Calculated properties

Task: estimate the r2SCAN+U result for BaMnO2 in P21/m.
Answer: net magnetization 0.0 Bohr magnetons per atom

Q: What does r2SCAN meta-GGA give for NaCrTiO4 in P21/m?
A: The net magnetization is 0.0 Bohr magnetons per atom.

Task: estimate the r2SCAN+D4 result for LiAl(CN2)2 in Pbcn.
Answer: net magnetization 0.0 Bohr magnetons per atom

Task: estimate the r2SCAN meta-GGA result for potassium aurate(III) (KAuO2) in Cmcm, orthorhombic.
Answer: net magnetization 0.0 Bohr magnetons per atom

Task: estimate the rev-vdW-DF2 result for a two-dimensional (2D) nanosheet of Cr2Se2Te (2L, θ = 180°, Te atop Se).
Answer: net magnetization 1.2 Bohr magnetons per atom

Q: What does r2SCAN meta-GGA give for Ta2W2C3 in R-3m?
A: The net magnetization is 0.0 Bohr magnetons per atom.

Task: estimate the r2SCAN+U+rVV10 result for AlV(OH)6 in P1, triclinic (remark: the magnetic order is undecided).
Answer: net magnetization 0.1 Bohr magnetons per atom

Task: estimate the r2SCAN meta-GGA result for Cu6P in P4/mmm, tetragonal.
Answer: net magnetization 0.0 Bohr magnetons per atom

Task: estimate the r2SCAN+U result for NiSc7Cl12 in R-3, rhombohedral (remark: the magnetic order is undecided).
Answer: net magnetization 0.1 Bohr magnetons per atom

Task: estimate the DFT (PBE) result for AgMo6Te6 in C2/m, monoclinic.
Answer: net magnetization 0.0 Bohr magnetons per atom

Task: estimate the r2SCAN+rVV10 result for CsCl-type lead monotelluride.
Answer: net magnetization 0.0 Bohr magnetons per atom

Q: What does r2SCAN meta-GGA give for La2Ni8P in Amm2 (remark: the magnetic order is undecided)?
A: The net magnetization is 0.0 Bohr magnetons per atom.

Task: estimate the rev-vdW-DF2 result for NaZn4P3 in R-3m, rhombohedral.
Answer: net magnetization 0.0 Bohr magnetons per atom

Task: estimate the r2SCAN meta-GGA result for NiFeF5 in C2/m, monoclinic.
Answer: net magnetization 0.0 Bohr magnetons per atom

Q: What does r2SCAN meta-GGA give for SnIrSe in P21/c, monoclinic?
A: The net magnetization is 0.0 Bohr magnetons per atom.

Q: What does r2SCAN+rVV10 give for Pb3Sb2Te6 in C2/m, monoclinic?
A: The net magnetization is 0.0 Bohr magnetons per atom.